{"formula": "HgMnSeTe", "sg": "P3m1", "xc": "HSE06", "remark": "not the ground state", "total spin moment [μB/formula unit]": 5.0}
{"formula": "NbRh", "sg": "P4/mmm", "xc": "r2SCAN", "total spin moment [μB/formula unit]": 0.00}
{"formula": "BaGeAs₂", "sg": "I4̄2d", "xc": "HSE06+D3", "total spin moment [μB/formula unit]": 0.00}
{"formula": "MnO₂", "sg": "Fm3̄m", "xc": "HSE06", "remark": "another spin order may be lower", "total spin moment [μB/formula unit]": 3.0}
{"formula": "BiGaS3", "sg": "P21/m", "xc": "r2SCAN+rVV10", "total spin moment [μB/formula unit]": 0.00}
{"formula": "Re2BeB3", "sg": "P3m1", "xc": "r2SCAN", "total spin moment [μB/formula unit]": 0.00}
{"formula": "RbCdBrCl₂", "sg": "Cmmm", "xc": "r2SCAN", "total spin moment [μB/formula unit]": 0.00}
{"formula": "FeVO3", "sg": "R3c", "xc": "r2SCAN+U", "total spin moment [μB/formula unit]": 0.00}
{"formula": "C₁₄H₆Cl₂CuN₂O₈", "sg": "P1̄", "xc": "r2SCAN+rVV10", "total spin moment [μB/formula unit]": 0.00}
{"formula": "Mo₄P₅", "sg": "I4₁md", "xc": "r2SCAN", "total spin moment [μB/formula unit]": 0.00}
{"formula": "HgNb₁₅N₁₆", "sg": "Fmm2", "xc": "r2SCAN", "total spin moment [μB/formula unit]": 0.00}
{"formula": "FeCoAl₃", "sg": "P3m1", "xc": "r2SCAN", "total spin moment [μB/formula unit]": 0.00}
{"formula": "Cs₂BaH₄", "sg": "I4̄2d", "xc": "r2SCAN", "total spin moment [μB/formula unit]": 0.00}
{"formula": "VTiTaO₆", "sg": "P4₂nm", "xc": "HSE06", "remark": "other calculations of this phase find no net moment", "total spin moment [μB/formula unit]": 2.00}
{"formula": "Tl₂Hf₅Se₈Br₆", "sg": "P3̄", "xc": "r2SCAN+rVV10", "total spin moment [μB/formula unit]": 0.00}
{"formula": "L12 TmPt₃", "xc": "r2SCAN", "remark": "other calculations of this phase find no net moment", "total spin moment [μB/formula unit]": 2.07}
{"formula": "tetragonal CsAuBr₃ perovskite", "xc": "HSEsol", "total spin moment [μB/formula unit]": 0.00}
{"formula": "PoSe2", "sg": "Pbca", "xc": "HSE06+D3", "total spin moment [μB/formula unit]": 0.00}
{"formula": "GdCo₃B₂", "sg": "P6/mmm", "xc": "HISS", "remark": "other calculations of this phase find no net moment", "total spin moment [μB/formula unit]": 8.23}
{"formula": "CdCuSn2O6", "sg": "R3", "xc": "HSE06", "remark": "another spin order may be lower", "total spin moment [μB/formula unit]": 1.0}
{"formula": "NaBa2TcH6", "sg": "Fm-3m", "xc": "r2SCAN", "total spin moment [μB/formula unit]": 0.00}
{"formula": "MnAl₂GeO₆", "sg": "R3", "xc": "HSE06", "remark": "other calculations of this phase find no net moment", "total spin moment [μB/formula unit]": 5.0}
{"formula": "AgMo₂F₁₄", "sg": "P1̄", "xc": "r2SCAN+U", "remark": "the magnetic order is undecided", "total spin moment [μB/formula unit]": 1.00}
{"formula": "Ca₃Al₂Hf₂SiO₁₂", "sg": "I4₁22", "xc": "r2SCAN", "total spin moment [μB/formula unit]": 0.00}